Computed values

Compound & Symmetry & System & Method & Remark & Result \\
\hline
cubic Ge1 Hf3 O8 & P4̄3m, no. 215 & Al incorporated on the Ge sublattice & r2SCAN with HSE06 band edges & - & unpaired electron count at charge +1 0.00; unpaired electron count at charge 0 1; unpaired electron count at charge -1 0.00 \\
rock-salt BaS & Fm-3m & interstitial Ba & r2SCAN+rVV10 with HSE06 band edges & further charges may be stable & unpaired electron count at charge +2 0.00; unpaired electron count at charge +1 1 \\
zinc-blende GeSi & F-43m & Mg on Ge's site & r2SCAN with HSE06 band edges & - & unpaired electron count at charge 0 2; unpaired electron count at charge -1 1; unpaired electron count at charge -2 0.00 \\
trigonal C1 Hf2 N4 & P3̄m1, no. 164 & Si incorporated on the N sublattice, site 2c at 0 0 0.15 & r2SCAN with HSE06 band edges & further charges may be stable & unpaired electron count at charge +3 0.00; unpaired electron count at charge +1 0.00; unpaired electron count at charge 0 1; unpaired electron count at charge -1 0.00 \\
orthorhombic In2 O5 Ra2 & Ima2, no. 46 & N incorporated on the O sublattice, site 4b at 0.25 0.65 0.34 & r2SCAN with HSE06 band edges & - & unpaired electron count at charge 0 1; unpaired electron count at charge -1 0.00 \\
La2OSeF2 & R-3m & O vacancy & r2SCAN with HSE06 band edges & further charges may be stable & unpaired electron count at charge +2 0.00; unpaired electron count at charge +1 1; unpaired electron count at charge 0 2; unpaired electron count at charge -2 2 \\
monoclinic Mg2 O7 Te2 & Cm, no. 8 & H interstitial defect & r2SCAN with HSE06 band edges & - & unpaired electron count at charge +1 0.00; unpaired electron count at charge 0 1; unpaired electron count at charge -1 0.00 \\
monoclinic Ca9 Cd1 O10 & C2/m, no. 12 & Co incorporated on the Cd sublattice & r2SCAN with HSE06 band edges & further charges may be stable & unpaired electron count at charge +2 3; unpaired electron count at charge +1 4; unpaired electron count at charge 0 3; unpaired electron count at charge -1 2 \\